At the rev-vdW-DF2 level, ScSbTe3 (Cmc2_1, no. 36) shows a volume of the unit cell (Z = 4) of 645.2 Å³. According to DFT-PBEsol, SnSi8C (R3m, no. 160) has a volume of the unit cell (hexagonal axes, Z = 3) of 577.5 Å³. According to MACE-MPA-0 (machine-learned potential), PtPdNi2SiGe3 (Pm) has a volume of the unit cell (8 atoms) of 118.6 Å³ and a volume per atom of 14.83 Å³. At the r2SCAN+rVV10 level, NaNdSeS (R3m, no. 160) shows a volume of the unit cell (hexagonal axes, Z = 3) of 305.2 Å³. According to DFT-r2SCAN, ordered NbTiRuAl0.75Ga0.25 (P-43m, no. 215) has a volume of the unit cell (16 atoms) of 249.4 Å³. According to DFT (LDA), MnP-type nickel monosilicide (Pnma, no. 62) has a volume of the unit cell of 92.35 Å³ and a number of atoms in the cell of 8. According to DFT-r2SCAN, CaCuSb (P6_3/mmc, no. 194) has a volume of the unit cell of 140.2 Å³ and a number of formula units Z of 2. According to DFT-PBE, half-Heusler VRuSb has a volume of the unit cell of 220.0 Å³, a number of atoms in the cell of 12 and a volume per atom of 18.34 Å³. According to DFT-r2SCAN, MgAu2GeSe4 (I-42m, no. 121) has a volume of the unit cell of 408.0 Å³ and a number of formula units Z of 2. According to PET-MAD-S 1.6 (machine-learned potential), ZnAg (P4/nmm) has a volume of the unit cell of 62.69 Å³, a number of formula units Z of 2 and a volume per atom of 15.67 Å³. According to DFT-PBEsol, ordered Hf0.25Zr0.5Ti0.25N (Fmmm, no. 69) has a volume of the unit cell (64 atoms) of 712.7 Å³. According to DFT-PBEsol, RbLaIn2Cl6 (R3, no. 146) has a volume of the unit cell (hexagonal axes, Z = 3) of 1053 Å³. According to DFT-PBEsol, Ag3TaS3Te (R3m) has a volume of the unit cell (hexagonal axes, 24 atoms) of 655.1 Å³ and a volume per atom of 27.29 Å³. According to PET-OMAD-S (machine-learned potential), Ni2GaAs (Pmn21) has a volume of the unit cell (Z = 2) of 105.9 Å³. At the PET-OMat-S (machine-learned potential) level, Sr2CuO3 (distrontium cuprate) (Immm, no. 71) shows a volume of the unit cell of 178.6 Å³ and a number of atoms in the cell of 12. At the DFT-PBEsol level, InGaPSb (Pmm2, no. 25) shows a volume of the unit cell of 107.4 Å³ and a number of formula units Z of 1. According to DFT-r2SCAN, K2CaBr4 (I4/mmm, no. 139) has a volume of the unit cell (14 atoms) of 527.5 Å³ and a volume per atom of 37.68 Å³. At the DFT-r2SCAN level, Zr2TlN (P63/mmc) shows a volume of the unit cell of 141.4 Å³ and a number of atoms in the cell of 8. At the PET-OMAD-S (machine-learned potential) level, wurtzite copper hydride shows a volume of the unit cell (Z = 2) of 30.78 Å³. At the PET-OMAD-S (machine-learned potential) level, Ge3Si (R-3m, no. 166) shows a volume of the unit cell (hexagonal axes) of 528.1 Å³, a number of formula units Z of 6 and a volume per atom of 22.01 Å³. At the r2SCAN+rVV10 level, Ba2Zn3F10 (C2/m, no. 12) shows a volume of the unit cell of 802.8 Å³ and a number of atoms in the cell of 60. According to DFT-PBEsol, AlGaO2 (Imm2) has a volume of the unit cell (8 atoms) of 105.9 Å³ and a volume per atom of 13.23 Å³. According to r2SCAN+rVV10, PbCl2-type barium bromide chloride (Pnma, no. 62) has a volume of the unit cell of 369.8 Å³, a number of atoms in the cell of 12 and a volume per atom of 30.82 Å³. At the SevenNet-0 (machine-learned potential) level, Cd5ZnO6 (P-3m1, no. 164) shows a volume of the unit cell of 156.8 Å³ and a number of atoms in the cell of 12. At the PET-OMAD-S (machine-learned potential) level, PdAsS (P2_13, no. 198) shows a volume of the unit cell of 208.6 Å³, a number of atoms in the cell of 12 and a volume per atom of 17.39 Å³. According to DFT-r2SCAN, Ba2Al7Ge (P-4m2) has a volume of the unit cell of 236.3 Å³ and a number of atoms in the cell of 10. According to DFT-r2SCAN, Er6MgPb (Fm-3m) has a volume of the unit cell of 899.8 Å³ and a number of formula units Z of 4. At the DFT-r2SCAN level, Sr2HfS4 (Pbca, no. 61) shows a volume of the unit cell of 727.7 Å³ and a number of atoms in the cell of 28. At the DFT-r2SCAN level, BiMn7O12 (Cm, no. 8) shows a volume of the unit cell (40 atoms) of 414.0 Å³. At the MACE-MPA-0 (machine-learned potential) level, LaLuO3 (lanthanum lutetium oxide) (P-3m1, no. 164) shows a volume of the unit cell (Z = 2) of 145.6 Å³. At the optB88-vdW level, ordered W0.125Mo0.875 (I4/mmm, no. 139) shows a volume of the unit cell of 253.7 Å³ and a number of atoms in the cell of 16. According to r2SCAN+U, Ca2HfMoO6 (P2_1/c, no. 14) has a volume of the unit cell (Z = 2) of 247.2 Å³ and a volume per atom of 12.36 Å³.